Q: What does r2SCAN with hybrid band edges give for Y0.9Hf0.1O1.55 on a SiGe3 substrate (remark: a learned potential made the glass; this method failed its lab check)?
A: The conduction band offset (Y0.9Hf0.1O1.55 minus SiGe3) is 2.135 eV and the valence band offset (barrier for holes from SiGe3 into Y0.9Hf0.1O1.55) is 2.794 eV.

Q: What does r2SCAN+rVV10 with HSE06 band edges give for ML WSi2N4 on an AuIn2(111) electrode (remark: this method failed a lab check: a barrier's change between two contacts, against spectra)?
A: The φ_Bn is 0.862 eV and the φ_Bp is 1.83 eV.

Task: estimate the r2SCAN+rVV10 with HSE06 band edges result for bcc Nb(110)/cubic C(110) (remark: this method failed a lab check: a barrier's change between two metals on one substrate).
Answer: φ_Bn 4.36 eV and φ_Bp 0.94 eV

Q: What does r2SCAN+rVV10 with HSE06 band edges give for Pnnm Pd2B(110) on P63mc CdSe(10-10) (remark: this method failed a lab check: a barrier's change between two metals on one substrate)?
A: The φ_Bn is 0.362 eV and the φ_Bp is 1.10 eV.

Task: estimate the r2SCAN with HSE06 band edges result for a Pt3Ga contact on AlGaAs2(001) (remark: this method failed its lab check).
Answer: φ_Bn 0.94 eV and φ_Bp 0.80 eV

Q: What does r2SCAN+rVV10 with HSE06 band edges give for cubic LuPd(110)/cubic CdS(110) (remark: this method failed a lab check: a barrier's change between two metals on one substrate)?
A: The φ_Bn is -0.14 eV and the φ_Bp is 2.25 eV.

Task: estimate the r2SCAN with HSE06 band edges result for an IrTe2 contact on Si(001) (remark: this method failed its lab check).
Answer: φ_Bn 0.59 eV and φ_Bp 0.53 eV

Q: What does r2SCAN+rVV10 with HSE06 band edges give for Immm V3B4(001) on R-3m RbLuS2(0001), fit 3 (remark: this method failed a lab check: a barrier's change between two metals on one substrate)?
A: The φ_Bn is 2.99 eV and the φ_Bp is 0.241 eV.